r2SCAN+U gives Cu2Ge3O8 (C2/m) a shear modulus of 79 GPa and a Young's modulus of 205 GPa. r2SCAN+rVV10 gives Ge7WTe16 (I-4) a shear modulus of 12 GPa and a Young's modulus of 29 GPa. r²SCAN gives Co3SbTe2 (Cmcm) a shear modulus of 47 GPa and a Young's modulus of 121 GPa. r²SCAN gives AgLa2Si3 (Imm2) a shear modulus of 53.0 GPa, a Young's modulus of 132 GPa, a Poisson ratio of 0.24, a density of 5.77 g/cm³, a hydrostatic bulk modulus of 84.3 GPa and a universal anisotropy index of 0.34.